* NaNbO3 in Pm-3m: MACE-MPA-0 (machine-learned potential) volume of the conventional unit cell 64.41 Å³, number of formula units Z 1
* Rb11Na6MoBi5Cl in #157: r²SCAN+rVV10 unit cell volume 1043 Å³, number of atoms in the cell 24
* ScHfPt4Ge2 in Amm2: DFT-r2SCAN unit cell volume (16 atoms) 266.4 Å³
* IrPt3 in #139: PET-MAD-S 1.6 (machine-learned potential) unit cell volume (Z = 2) 120.1 Å³
* Y5Mo2S12 in #12: DFT-r2SCAN cell volume V 865.0 Å³, number of formula units Z 2
* NaLiNb2Se6 in #155: DFT-PBE cell volume V (hexagonal axes) 709.5 Å³, number of formula units Z 3
* SnPbSeTe in #123: DFT-PBEsol cell volume V (4 atoms) 119.7 Å³
* Ca3MnAsF5 in #166: r²SCAN+U volume of the unit cell (hexagonal axes) 959.4 Å³, number of atoms in the cell 60
* ordered Ta0.25Nb0.75As0.5P0.5 in #8: PET-MAD-S 1.6 (machine-learned potential) unit-cell volume (16 atoms) 267.4 Å³
* MgCdSe2 in #156: PET-OMAD-S (machine-learned potential) conventional cell volume 108.7 Å³, number of formula units Z 1
* Na2NiO2 in #164: SevenNet-l3i5 (machine-learned potential) volume of the conventional unit cell (Z = 1) 82.63 Å³, volume per atom 16.53 Å³
* Mo2CrMn in #225: SevenNet-l3i5 (machine-learned potential) volume of the unit cell 207.2 Å³, number of formula units Z 4
* MgNd2Ni2 in P4/mbm: DFT-r2SCAN volume of the unit cell 214.5 Å³, number of atoms in the cell 10
* B2 NiMn: DFT-PBEsol cell volume (2 atoms) 23.58 Å³, volume per atom 11.79 Å³
* Hf5Zn in #123: DFT-r2SCAN unit cell volume 125.9 Å³, number of formula units Z 1
* Ti4CrAlN2 in #187: DFT-r2SCAN (remark: doubtful) cell volume V (8 atoms) 104.3 Å³
* CoPS (cobalt phosphosulfide) in #31: DFT-r2SCAN volume of the unit cell 80.64 Å³, number of formula units Z 2
* α-molybdenum diboride: OFR2 volume of the unit cell (3 atoms) 26.20 Å³
* mixed-valence perovskite CsAuI3: DFT-HSE06 volume of the conventional unit cell 893.0 Å³, number of formula units Z 4
* Si3C5 in P-43m: PET-MAD-S 1.6 (machine-learned potential) volume of the conventional unit cell 72.91 Å³, number of atoms in the cell 8, volume per atom 9.114 Å³
* Mg4CuZn2 in #166: DFT-r2SCAN unit cell volume (hexagonal axes, Z = 3) 387.0 Å³
* RhPb in #191: revTPSS unit cell volume (Z = 3) 123.7 Å³, volume per atom 20.62 Å³
* ordered Ba1.5Ca0.5AuO2Cl in #6: DFT-r2SCAN volume of the conventional unit cell (12 atoms) 289.7 Å³
* HfMo2Si2C5 in #160: DFT-PBEsol unit-cell volume (hexagonal axes) 368.3 Å³, number of formula units Z 3, volume per atom 12.28 Å³